Calculated properties

| Compound | Method | Remark | Result | measured |
|---|---|---|---|---|
| PbI$_{2}$(0001) [4H polytype]/GaAs(111)A stack, coincidence cell 3 | r2SCAN+rVV10 with HSE06 band edges | - | valence offset (film less substrate) -2.08 eV; conduction offset (film less substrate) -1.18 eV | - |
| ZnSe(110)/GaAs(110) stack | r2SCAN+rVV10 with HSE06 band edges | - | valence offset (film less substrate) -1.01 eV | the interface of GaAs with ZnSe: valence band offset 0.96 eV (in size, (110) face, ZnSe grown on GaAs (110) at 300 C, XPS) |
| trigonal La$_{2}$O$_{3}$(0001)/PbTe(111) stack, coincidence cell 3 | r2SCAN+rVV10 with HSE06 band edges | - | valence offset (film less substrate) -2.45 eV; conduction offset (film less substrate) 2.44 eV | - |
| BeF$_{2}$(10-10)/K$_{3}$Sb(0001) stack | r2SCAN+rVV10 with HSE06 band edges | - | valence offset (film less substrate) -7.23 eV; conduction offset (film less substrate) 2.97 eV | - |
| F-43m GaSb(110) on F-43m AlSb(110) | hybrid DFT (HSE06) | - | valence offset (film less substrate) 0.43 eV | the interface of GaSb with AlSb: valence band offset 0.4 eV (in size, superlattice, photoemission) |
| Ba$_{2}$ZnN$_{2}$(001)/Ge(100) stack | r2SCAN+rVV10 with HSE06 band edges | - | valence offset (film less substrate) -1.08 eV; conduction offset (film less substrate) -0.57 eV | - |
| Pnma TlAgTe(101) on Pca21 HfO2(210) | r2SCAN+rVV10 with HSE06 band edges | - | valence offset (film less substrate) 3.13 eV; conduction offset (film less substrate) -2.03 eV | - |
| Fm-3m NiO(100) on F-43m BeTe(100) | r2SCAN+rVV10 with HSE06 band edges | - | valence offset (film less substrate) -2.11 eV; conduction offset (film less substrate) 0.13 eV | - |
| CuInSe$_{2}$(101)/La$_{2}$O$_{2}$Te(103) stack | r2SCAN+rVV10 with HSE06 band edges | - | valence offset (film less substrate) -0.24 eV; conduction offset (film less substrate) -2.12 eV | - |
| SrCN$_{2}$(01-12)/tetragonal PbTiO$_{3}$(100) stack | r2SCAN+rVV10 with HSE06 band edges | - | valence offset (film less substrate) 0.120 eV; conduction offset (film less substrate) 1.67 eV | - |
| KNdTe$_{2}$(10-11)/InP(110) stack | r2SCAN+rVV10 with HSE06 band edges | 4f levels left out | valence offset (film less substrate) 0.26 eV; conduction offset (film less substrate) 0.46 eV | - |
| NaH(100)/TlBr(110) stack | r2SCAN+rVV10 with HSE06 band edges | - | valence offset (film less substrate) 0.13 eV; conduction offset (film less substrate) 3.17 eV | - |